First-principles data

Within r²SCAN, CrAsSe (Pca21) is found to have a bulk modulus divided by modulus of rigidity of 1.48, a longitudinal sound velocity vL of 5.35 km/s, a shear sound velocity of 3.19 km/s, a vm of 3.53 km/s, a θD of 393 K and a minimum phonon thermal conductivity of 0.91 W m-1 K-1.